Within r²SCAN+rVV10, Ba2NiGa (space group R3m) is found to have an energy above the convex hull of 44 meV/atom, a cohesive energy per atom of 3.34 eV/atom, a total DOS at the Fermi energy of 0.86 per eV per atom, a γ_band of 8.08 mJ/(mol K²) and a theoretical density of 4.77 g/cc.
TiHfP (space group Pnma, #62) was studied in r2SCAN, where its energy above the convex hull equals 0.0 meV/atom, its cohesive energy per atom equals 6.02 eV/atom, its total DOS at the Fermi energy equals 0.72 per eV per atom, its γ_band equals 5.13 mJ/(mol K²), its theoretical density equals 8.87 g/cc and its formation enthalpy with spin-orbit coupling equals -1.213 eV/atom.
Within r2SCAN, Nb2TiSi2 (space group P4/mbm, #127) is found to have an energy above the convex hull of 0.0 meV/atom, a cohesive energy per atom of 6.19 eV/atom, a total DOS at the Fermi energy of 0.24 per eV per atom, a γ_band of 2.85 mJ/(mol K²) and a theoretical density of 6.20 g/cc.
Within r2SCAN, CaMgPt2Si2 (space group P-3m1) is found to have an energy above the convex hull of 26 meV/atom, a cohesive energy per atom of 4.99 eV/atom, a total DOS at the Fermi energy of 0.35 per eV per atom, a γ_band of 4.98 mJ/(mol K²), a theoretical density of 7.83 g/cc and a formation enthalpy with spin-orbit coupling of -0.891 eV/atom.
Pt5Y (space group P6/mmm, #191) was studied in r2SCAN, where its energy above the convex hull equals 0.0 meV/atom, its cohesive energy per atom equals 6.16 eV/atom, its total DOS at the Fermi energy equals 0.66 per eV per atom, its γ_band equals 9.30 mJ/(mol K²), its theoretical density equals 16.33 g/cc and its formation enthalpy with spin-orbit coupling equals -0.717 eV/atom.
Within r2SCAN, LaPd2In (space group Pmma) is found to have an energy above the convex hull of 15 meV/atom, a cohesive energy per atom of 4.47 eV/atom, a total DOS at the Fermi energy of 0.39 per eV per atom, a γ_band of 3.68 mJ/(mol K²) and a theoretical density of 8.74 g/cc.
Within r2SCAN, HT-PtTiGe is found to have an energy above the convex hull of 131 meV/atom, a cohesive energy per atom of 5.59 eV/atom, a total DOS at the Fermi energy of 0.12 per eV per atom, a γ_band of 0.87 mJ/(mol K²), a theoretical density of 11.22 g/cc and a formation enthalpy with spin-orbit coupling of -0.830 eV/atom.
Within r²SCAN+rVV10, P2Cl13 (space group P-1, #2) is found to have an energy above the convex hull of 83 meV/atom, a cohesive energy per atom of 2.23 eV/atom, a total DOS at the Fermi energy of 0.05 per eV per atom, a γ_band of 1.6 mJ/(mol K²) and a theoretical density of 2.09 g/cc.
Within r2SCAN, Au2RhMg (space group I4/mmm, #139) is found to have an energy above the convex hull of 101 meV/atom, a cohesive energy per atom of 3.78 eV/atom, a total DOS at the Fermi energy of 0.71 per eV per atom, a γ_band of 6.68 mJ/(mol K²), a theoretical density of 13.28 g/cc and a formation enthalpy with spin-orbit coupling of -0.297 eV/atom.
Sr3PtGa3 (space group C2/m) was studied in r2SCAN, where its energy above the convex hull equals 39 meV/atom, its cohesive energy per atom equals 3.45 eV/atom, its total DOS at the Fermi energy equals 0.48 per eV per atom, its γ_band equals 7.84 mJ/(mol K²), its theoretical density equals 5.78 g/cc and its formation enthalpy with spin-orbit coupling equals -0.640 eV/atom.
Within r²SCAN+rVV10, La6Bi3SbTe2 (space group C2/m) is found to have an energy above the convex hull of 6 meV/atom, a cohesive energy per atom of 4.95 eV/atom, a total DOS at the Fermi energy of 0.38 per eV per atom, a γ_band of 10.8 mJ/(mol K²), a theoretical density of 7.22 g/cc and a formation enthalpy with spin-orbit coupling of -1.537 eV/atom.
Within r2SCAN, InPd2Mg6 (space group Immm, #71) is found to have an energy above the convex hull of 21 meV/atom, a cohesive energy per atom of 2.70 eV/atom, a total DOS at the Fermi energy of 0.32 per eV per atom, a γ_band of 6.84 mJ/(mol K²) and a theoretical density of 4.31 g/cc.